DFT results

| compound | space group | functional | critical temperature T_c (Coulomb pseudopotential μ* = 0.10) [K] | critical temperature T_c (Coulomb pseudopotential μ* = 0.16) [K] |
|---|---|---|---|---|
| Mg4In2N | I41/amd | DFT-r2SCAN | 0.00 | 0.00 |
| B2 FeSi | - | DFT-r2SCAN | 0.00 | 0.00 |
| ZrPd2Si2 | I4/mmm | DFT-r2SCAN | 2.2 | 0.78 |
| La3In4Ge | I4/mcm | DFT-r2SCAN | 3.6 | 1.9 |
| dhcp Cu | - | DFT-r2SCAN | 0.00 | 0.00 |
| Ti5Ge3 | P63/mcm | DFT-r2SCAN | 0.00 | 0.00 |
| TiRh3 | Pm-3m | DFT-r2SCAN | 1.2 | 0.20 |
| Zr6ON | R-3 | DFT-r2SCAN | 0.36 | 0.00 |